crystal & space group & functional & volume of the unit cell (48 atoms) [Å³] & volume per atom [Å³] \\
\hline
intermetallic Mg6Co5Zn & Imma, #74 & GGA-PBEsol & 721.0 & 15.02 \\